Calculated properties

Ba$_3$PtS$_2$ (Immm) by hybrid DFT (HSE06) → calculated smallest direct gap 2.56 eV, calculated E$_{gap}$ with SO coupling 2.44 eV, calculated E$_g$^dir (with SOC) 2.44 eV